formula & space group & case & method & result \\
\hline
strontium silver gold phosphide (Sr2AgAuP2) & P-6m2, no. 187 & - & HSE06 & calculated band gap with spin-orbit coupling 0.00 eV \\
intermetallic YThOsGa & Amm2, no. 38 & - & r²SCAN & calculated band gap with spin-orbit coupling 0.00 eV \\
Sn0.758Si0.242Se2 & P-3m1, no. 164 & random-alloy phase & HSE06 & calculated band gap with spin-orbit coupling 1.09 eV; least direct gap at the points calculated 2.18 eV; calculated gap bowing 0.58 eV; bowing with spin-orbit coupling 0.40 eV \\
nickel hafnium sulfide (NiHf2S4) & Fd-3m, no. 227 & - & HSE06 & calculated band gap with spin-orbit coupling 0.00 eV \\
barium strontium zirconium oxide (BaSr3Zr4O12) & Pm, no. 6 & - & HSE06 & calculated band gap with spin-orbit coupling 5.14 eV; density 5.66 g/cm³; energy above competing phases 9 meV/atom \\
ScPd2AuZn2 & P-3m1 & - & r²SCAN & calculated band gap with spin-orbit coupling 0.00 eV \\
intermetallic MgTiPt2Bi2 & I-42d, no. 122 & - & r²SCAN & calculated band gap with spin-orbit coupling 0.00 eV \\
Ba0.5Sr0.5Cu2O2 & I41/amd & random alloy & HSE06 & calculated band gap with spin-orbit coupling 2.80 eV \\
titanium tin phosphide (Ti5Sn3P) & P63/mcm, no. 193 & - & r²SCAN & calculated band gap with spin-orbit coupling 0.00 eV \\
Sn3Bi2 & Immm & - & HSE06 & calculated band gap with spin-orbit coupling 0.00 eV \\
Sc2Co2Sn & Cmmm & - & r²SCAN & calculated band gap with spin-orbit coupling 0.00 eV \\
yttrium iridium silicide (Y3Ir2Si4) & C2/m, no. 12 & - & r²SCAN & calculated band gap with spin-orbit coupling 0.00 eV \\
HfCuSi & Pnma & - & r²SCAN & calculated band gap with spin-orbit coupling 0.00 eV \\
intermetallic ScAuGaAl & Pmmm, no. 47 & - & r²SCAN & calculated band gap with spin-orbit coupling 0.00 eV \\
strontium rhodium bismuth antimonide (Sr2Rh4Bi3Sb) & P-4m2, no. 115 & - & r²SCAN & calculated band gap with spin-orbit coupling 0.00 eV \\
lithium neptunium arsenide (Li3NpAs2) & P-3m1, no. 164 & - & r²SCAN & calculated band gap with spin-orbit coupling 0.00 eV \\